Calculated properties

According to r2SCAN, K2P4O11 (Pba2) has a density of 2.40 g/cm³ and an energy above competing phases of 12 meV/atom.

According to r2SCAN+rVV10 with independent particles and HSE06's gap, at long wavelengths, ClF (P21/c) has a long-wave birefringence by independent particles of 0.574 and a long-wave refractive index by independent particles of 1.84.

At the r2SCAN+rVV10 level, rhombohedral lanthanum nitride (R3m) shows a computed band gap of 0.94 eV.

According to PBEsol, Tl3TaSe4 (I-43m) has a computed band gap of 2.01 eV.